DFT results

formula & symmetry & case & theory & remark & result \\
\hline
AgGaSc2 & P4/mmm & (1 1 0) slab, 11.7 Å thick film & DFT-PBEsol & - & density of states within about 0.2 eV of the Fermi energy 0.914 states/eV per atom \\
NiPtRh2 & I-4m2 & - & DFT-r2SCAN & - & second-order elastic constant C11 363 GPa; second-order elastic constant C12 217 GPa; second-order elastic constant C13 184 GPa; second-order elastic constant C33 369 GPa; second-order elastic constant C44 147 GPa; second-order elastic constant C66 163 GPa \\
LiZn4As3 & R-3m & - & DFT-r2SCAN & - & volume per atom 19.0 A^3/atom \\
zinc-blende ZnTe & - & Al-H pair (Al_Zn–H_i) & DFT-HSE06 & shallow levels aren't counted & highest stable q 2 e; most negative stable charge state 0 e \\
Ba2BiCu3O6 & P4/mmm & - & DFT-r2SCAN & - & shear elastic modulus 43.4 GPa; E 114 GPa; Poisson's ratio ν 0.31; ρ_calc 7.06 g/cm³; inverse volume compressibility 94.1 GPa; elastic anisotropy index Aᵁ 1.2 \\
CGa4Cl6O & R3m & - & SCAN0 & - & calculated direct gap Eg,dir 4.661 eV \\
τ-B6Hf2Ni21 & - & - & r2SCAN, Reuss's bound at 300 K & - & BR (300 K, r2SCAN) 233.8 GPa \\
Ni2Ga3 & P-3m1 & - & r2SCAN with the coupling to phonons & - & r2SCAN electronic specific heat coefficient γ, including any spin-orbit correction 3.72 mJ/(mol K²) \\